Calculated properties

Task: estimate the r2SCAN shifted to the HSE06 gap result for BaInSiH (No. 156).
Answer: RI at 589 nm (polarization ⊥ c) 4.66 and nc(589 nm) 3.69